Calculated properties

NiRu (space group R-3m); PBEsol; unit cell volume (hexagonal axes, 6 atoms): 72.20 Å³
Co₃NiGe₄ (space group Pm); MACE-MPA-0 (machine-learned potential); unit cell volume: 106.8 Å³; number of formula units Z: 1
InLaPt2Al2 (space group P-3m1); rev-vdW-DF2; unit cell volume: 122.0 Å³; number of atoms in the cell: 6; volume per atom: 20.34 Å³
YTh₆C (space group R3m); r²SCAN; unit cell volume (hexagonal axes, Z = 3): 709.2 Å³
θ-aluminium oxide (space group C2/m); rigid-ion Morse (force field); unit cell volume: 178.7 Å³; number of formula units Z: 4
CsFe₂Sb₂ (space group I4/mmm); PBEsol (remark: doubtful: the cells may differ in a second way, such as a distortion that only some of them made, so their differences needn't come from the stated change); unit cell volume: 240.4 Å³; number of atoms in the cell: 10
LaBrCl₂ (space group Pm); PBEsol; unit cell volume: 217.1 Å³; number of formula units Z: 2
InGa3AlN5 (space group R3m); SevenNet-l3i5 (machine-learned potential); unit cell volume (hexagonal axes): 370.0 Å³; number of formula units Z: 3; volume per atom: 12.33 Å³
CdSn₃Te₄ (space group P4/mmm); PBEsol; unit cell volume (Z = 1): 239.8 Å³
HfTiSi₂ (space group P2₁/m); PET-MAD-S 1.6 (machine-learned potential); unit cell volume: 127.4 Å³; number of formula units Z: 2
TaZnNi (space group P6₃/mmc); PBEsol; unit cell volume (6 atoms): 82.25 Å³
LaPt₅ (space group P6/mmm); PET-OMAD-S (machine-learned potential); unit cell volume: 110.6 Å³; number of atoms in the cell: 6; volume per atom: 18.44 Å³
In2GaAlP4 (space group Cm); PBEsol; unit cell volume: 362.7 Å³; number of atoms in the cell: 16
LaPt (space group P6₃/mmc); MS-PBEl; unit cell volume (Z = 2): 104.7 Å³
tungsten diarsenide (WAs₂) (space group P6₄22); PBEsol; unit cell volume: 143.3 Å³; number of formula units Z: 3
MnNi₅Ga₄ (space group P4/mmm); PBEsol; unit cell volume: 119.3 Å³; number of formula units Z: 1
NiO (space group Fm-3m); MS2; unit cell volume: 72.08 Å³; number of atoms in the cell: 8
ordered AlSe₀.₅S₀.₅ (space group P6̄m2); LDA; unit cell volume: 178.3 Å³; number of atoms in the cell: 8
calcium thioaluminate (CaAl₂S₄) (space group I4̄); r²SCAN+rVV10; unit cell volume: 314.9 Å³; number of formula units Z: 2; volume per atom: 22.49 Å³
In2Al5GaTe2Se2S4 (space group Cm); PET-OMAD-S+D3(BJ) (machine-learned potential); unit cell volume: 763.0 Å³; number of formula units Z: 2
BaCu2Al (space group R-3m); r²SCAN; unit cell volume (hexagonal axes, Z = 3): 275.5 Å³; volume per atom: 22.96 Å³
Hf₃MoAs₆ (space group P2₁/m); r²SCAN+rVV10; unit cell volume: 364.4 Å³; number of atoms in the cell: 20; volume per atom: 18.22 Å³
CoRhPtAl4 (space group C2/m); r²SCAN+rVV10; unit cell volume (Z = 4): 393.0 Å³
ZrFePt₄ (space group F4̄3m); SevenNet-0 (machine-learned potential); unit cell volume (Z = 4): 406.8 Å³